DFT results

TbAl4 [Imma] | r²SCAN | per-atom electron population of the occupied Tb(5d) states 2.6 | E_F-referenced center of mass of the occupied Tb 5d partial DOS -2.51 eV | per-atom electron population of the occupied Al(3p) states 2.1 | E_F-referenced center of mass of the occupied Al 3p partial DOS -3.62 eV
La12RhIr6 [R-3] | r²SCAN | per-atom electron population of the occupied Ir(5d) states 8.0 | E_F-referenced center of mass of the occupied Ir 5d partial DOS -2.68 eV
AlMgSr [C2/m, #12] | r²SCAN | per-atom electron population of the occupied Al(3p) states 3.3 | E_F-referenced center of mass of the occupied Al 3p partial DOS -1.56 eV
LaGa3SnS7 [P21/c] | r²SCAN | per-atom electron population of the occupied La(5d) states 1.6 | per-atom electron population of the occupied La(4f) states 0.2 | centroid of the occupied La 4f PDOS (E_VBM = 0) -1.66 eV | per-atom electron population of the occupied Ga(4s) states 0.9 | centroid of the occupied Ga 4s PDOS (E_VBM = 0) -7.83 eV | per-atom electron population of the occupied Ga(4p) states 1.7